{"formula": "Y3VO5(OH)3", "sg": "P2_1/m", "xc": "r²SCAN+U", "Vzz(V) [×10²¹ V/m²]": 11.7, "V quadrupolar asymmetry parameter ηQ": 0.06, "magnitude of the V quadrupole coupling constant [MHz]": 14.7, "highest nuclear quadrupole resonance frequency of vanadium [MHz]": 3.14}
{"formula": "RbK2F3", "sg": "Immm", "xc": "PBEsol", "average electron effective mass [m₀]": 0.54}
{"formula": "ZnCu4In", "sg": "F-43m", "xc": "r2SCAN", "formation energy [eV/atom]": 0.0}
{"formula": "Sr3Ni2Ir7", "sg": "R-3m", "xc": "r2SCAN", "reflectance (λ = 450 nm) [%]": 67, "reflectance (λ = 550 nm) [%]": 69, "reflectance (λ = 633 nm) [%]": 67, "reflectance (λ = 650 nm) [%]": 67}
{"formula": "Rb4AuBr3", "sg": "Cmmm", "xc": "r²SCAN+D4", "formation energy [eV/atom]": -1.6}
{"formula": "WSSe", "sg": "P3m1", "case": "(0001) biaxial strain, ε = +1.5%", "xc": "HSE06+D3", "ε⊥ (normal to the (0001) plane) [%]": -0.750}
{"formula": "Rh5Zn4Ge", "sg": "P4/mmm", "xc": "r2SCAN", "volume [A^3/atom]": 13}
{"formula": "LiPd6Te", "sg": "I4/mmm", "xc": "PBEsol", "square-wire resistivity ρ (w = 8 nm, T = 300 K) [uOhm cm]": 26.5}
{"formula": "YCoRu", "sg": "Imma", "xc": "r2SCAN", "real part of the relative permittivity at 633 nm": -5.6, "ε2 at 633 nm": 29}
{"formula": "RhCo3Al4", "sg": "P4/mmm", "xc": "r2SCAN", "remark": "without LO-TO splitting", "highest phonon wavenumber at q = 0 (without LO–TO splitting) [cm-1]": 427}
{"formula": "amorphous Ga61In15Zn13Si11 oxide", "xc": "r²SCAN+rVV10", "remark": "a learned potential made the glass", "Cahill-Watson-Pohl minimum thermal conductivity at T = 300 K [W/mK]": 0.98, "Cahill–Pohl κ_min in the high-temperature limit [W/mK]": 1.1, "vL [km s⁻¹]": 5.18, "transverse speed of sound [km s⁻¹]": 2.71}
{"formula": "C17H12N2O", "sg": "P-1", "xc": "r²SCAN+rVV10 shifted to the HSE06 gap", "threshold energy for direct absorption of 10 per micrometer [eV]": 3.14, "direct optical absorption coefficient α at λ = 589 nm [per μm]": 0.00, "ideal solar cell efficiency η (thickness L = 0.5 μm, direct absorption) [%]": 5.2}
{"formula": "ZnCdVN3", "sg": "Cm", "case": "using the ZnCdTaN3 cell parameters", "xc": "r2SCAN", "mean nearest-neighbor separation [Å]": 1.944, "V-site bond length averaged over the 4 nearest neighbours [Å]": 1.856}
{"formula": "Mn2FeNi", "sg": "Pmm2", "xc": "MACE-MPA-0 (machine-learned potential)", "formation energy [eV/atom]": 0.0}
{"formula": "ordered MgHf0.5Ti0.5N2", "sg": "P2/m", "xc": "r2SCAN", "m* of holes at 2° from the a-axis [m₀]": 0.37, "hole effective mass along b [m₀]": 0.49, "effective mass of holes at 2° to the ab-plane normal [m₀]": 2.0}
{"formula": "PdSe2", "sg": "P2_1/c", "case": "+2% equibiaxial strain in (001), other strain components zero", "xc": "LDA", "total energy per atom referenced to zero strain [meV atom⁻¹]": 15.39, "mean in-plane normal stress in the tension-positive convention [GPa]": 2.611}